bismuth oxychloride/hafnium disulfide bilayer
functional: r²SCAN+rVV10 with HSE06 band edges
remark: this method failed a lab check: barrier for holes
valence-band edge of the bottom layer above that of the top layer: 1.29 eV

molybdenum disulfide/molybdenum trioxide bilayer
functional: r²SCAN+rVV10 with HSE06 band edges
remark: unreliable, as it has next to no gap; this method failed a lab check: barrier for holes
valence-band edge of the bottom layer above that of the top layer: -2.466 eV

WSe2 on HfSe2
functional: r²SCAN+rVV10 with HSE06 band edges
remark: this method failed a lab check: barrier for holes
valence-band edge of the bottom layer above that of the top layer: -0.633 eV

WSi2N4/antimonene bilayer
functional: r²SCAN+rVV10 with HSE06 band edges
remark: this method failed a lab check: barrier for holes
valence-band edge of the bottom layer above that of the top layer: 0.862 eV

MoSi2N4/Mo0.75W0.25Te2 bilayer
functional: r²SCAN+rVV10 with HSE06 band edges
remark: this method failed a lab check: barrier for holes
valence-band edge of the bottom layer above that of the top layer: 1.04 eV

Sb2Te2Se/platinum diselenide bilayer
functional: r²SCAN+rVV10 with HSE06 band edges
remark: this method failed a lab check: barrier for holes
valence-band edge of the bottom layer above that of the top layer: -0.568 eV

AlOCl on SnSe2
functional: r²SCAN+rVV10 with HSE06 band edges
remark: this method failed a lab check: barrier for holes
valence-band edge of the bottom layer above that of the top layer: 2.40 eV

In2Se3-tet on SnSb2Te4
functional: r²SCAN+rVV10 with HSE06 band edges
remark: this method failed a lab check: barrier for holes
valence-band edge of the bottom layer above that of the top layer: 0.490 eV

GeBi2Te4 on Bi2Te2Se
functional: r²SCAN+rVV10 with HSE06 band edges
remark: this method failed a lab check: barrier for holes
valence-band edge of the bottom layer above that of the top layer: -0.286 eV